{"formula": "tetragonal FePt(100)/orthorhombic Ag2O3(110) contact", "xc": "r2SCAN+rVV10 with HSE06 band edges", "remark": "this method failed a lab check: a barrier's change between two metals on one substrate", "electron barrier [eV]": 0.24, "hole barrier [eV]": 1.46}
{"formula": "Ti2VW", "sg": "F-43m", "xc": "DFT (r2SCAN)", "permittivity at 633 nm (ε1)": -0.98, "permittivity at 633 nm (ε2)": 19}
{"formula": "Sc2Ir3Ge", "sg": "R-3m", "xc": "DFT (r2SCAN)", "bulk modulus [GPa]": 205}
{"formula": "Gd3NbO7", "sg": "Pnma, No. 62", "xc": "DFT (r2SCAN)", "energy above hull [meV/atom]": 6, "cohesive energy [eV/atom]": 7.04, "density [g/cm³]": 7.46}
{"formula": "B4C", "sg": "Cm, No. 8", "xc": "DFT (r2SCAN)", "Frohlich binding (hole) [meV]": 17, "Frohlich binding (electron) [meV]": 21}
{"formula": "KMn(HSO4)(SO4)·2H2O", "sg": "P1, No. 1", "xc": "r2SCAN+U shifted to the HSE06 gap", "refractive index at 589 nm (at 45° from c)": 1.54, "refractive index at 589 nm (at 41° from a)": 1.56, "refractive index at 589 nm (at 42° from b)": 1.57}
{"formula": "Ag2ScAlTe4", "sg": "I-4, No. 82", "xc": "r2SCAN+rVV10", "bulk over shear modulus": 4.70, "longitudinal sound speed [km/s]": 3.40, "transverse sound speed [km/s]": 1.39, "mean sound speed [km/s]": 1.57, "Debye temperature [K]": 147, "minimum lattice thermal conductivity [W/(m K)]": 0.34}
{"formula": "Mg2PH", "sg": "R-3m, No. 166", "xc": "WC", "remark": "doubtful", "hole mass (harmonic mean over directions) [m_e]": 0.468}
{"formula": "ScTiTe4", "sg": "P2/m, No. 10", "xc": "r2SCAN+rVV10", "states at the Fermi level [per eV per atom]": 0.33}
{"formula": "CuAlCr4Te8", "sg": "F-43m, No. 216", "xc": "r2SCAN+rVV10", "volume [Å³/atom]": 25.8}
{"formula": "Ba3CeMnS6", "sg": "R-3c, No. 167", "xc": "r2SCAN+rVV10", "site moments (Ce) [μB]": 0.33, "site moments (Mn) [μB]": 4.22}
{"formula": "Hf2ZrSnS8", "sg": "P1, No. 1", "case": "under 0.5 GPa", "xc": "HSE06+D3(BJ)", "computed smallest direct gap [eV]": 1.594}